Simulation summary

## Mg3Au (space group P4_2/mnm, #136)
r²SCAN results
net magnetization: 0.00 μ_B/atom

## Pd2Te4Se3 (space group R3, #146)
r2SCAN+rVV10 results
net magnetization: 0.00 μ_B/atom

## La2Ni2Cd (space group Cmmm)
r2SCAN+rVV10 results
net magnetization: 0.00 μ_B/atom

## CsSnSb (space group P6_3mc, #186)
r2SCAN+rVV10 results
net magnetization: 0.00 μ_B/atom